Calculated properties

monoclinic WVP4 in Cm by r2SCAN meta-GGA -> energy above hull 10 meV/atom, cohesive energy 4.89 eV/atom, states at Fermi level 0.32 per eV per atom, unenhanced Sommerfeld coefficient 4.50 mJ/(mol K²), density 6.97 g/cm³, formation energy with spin-orbit coupling -0.519 eV/atom
VS2 in P63/mmc by PBEsol+DMFT -> electronic heat capacity coefficient γ 11.160 mJ/(mol K²)
CsCl-type AlRu, -3% [111] uniaxial strain by PBEsol+DMFT -> electronic heat capacity coefficient γ 4.380 mJ/(mol K²)
cubic Pd2Li in Fd-3m by PBEsol+DMFT -> electronic heat capacity coefficient γ 3.816 mJ/(mol K²)
monoclinic Al2Ag2Se3S in C2 by r2SCAN meta-GGA -> isochoric heat capacity (50 K) 71.2 J/(mol K), isochoric heat capacity (100 K) 120.8 J/(mol K), isochoric heat capacity (200 K) 166.4 J/(mol K), isochoric heat capacity (298 K) 182.4 J/(mol K), isochoric heat capacity (600 K) 195.2 J/(mol K), isochoric heat capacity (1000 K) 197.6 J/(mol K)
cubic Cu7Ge in Fm-3m by r2SCAN meta-GGA -> energy above hull 11 meV/atom, cohesive energy 3.88 eV/atom, states at Fermi level 0.23 per eV per atom, unenhanced Sommerfeld coefficient 4.40 mJ/(mol K²), density 9.05 g/cm³
orthorhombic K2FeSO4F3 in Pbcn by r2SCAN+U -> vibrational entropy (50 K) 30 J/(mol K), vibrational entropy (100 K) 88 J/(mol K), vibrational entropy (200 K) 190 J/(mol K), vibrational entropy (298 K) 267 J/(mol K), vibrational entropy (600 K) 429 J/(mol K), vibrational entropy (1000 K) 561 J/(mol K)
monoclinic Ga2YLaO6 in C2/c by PET-MAD, harmonic, on a structure that the potential relaxed and DFT didn't -> ratio of the lowest phonon gap's upper edge to its lower (1 if there is no gap) by a learned potential 1.03, zero-point energy by a learned potential 61.6 meV per atom, vibrational entropy at 298 K by a learned potential 215 J/(mol K)
tetragonal Zn2AgZr3 in P4/mmm by r2SCAN meta-GGA -> energy above hull 56 meV/atom, cohesive energy 4.01 eV/atom, states at Fermi level 0.54 per eV per atom, unenhanced Sommerfeld coefficient 7.68 mJ/(mol K²), density 7.49 g/cm³
rhombohedral NbZrHfSe6 in R3 by PBEsol+DMFT -> electronic heat capacity coefficient γ 13.347 mJ/(mol K²)
tetragonal Ir3CoLa2Ge4 in P-4m2 by r2SCAN meta-GGA -> energy above hull 35 meV/atom, cohesive energy 5.71 eV/atom, states at Fermi level 0.55 per eV per atom, unenhanced Sommerfeld coefficient 13.0 mJ/(mol K²), density 10.8 g/cm³, formation energy with spin-orbit coupling -0.753 eV/atom
tetragonal ZnRh2Nb in I4/mmm, shear strain of +5.4% between the [001] and [110] directions by PBEsol+DMFT -> electronic heat capacity coefficient γ 3.904 mJ/(mol K²)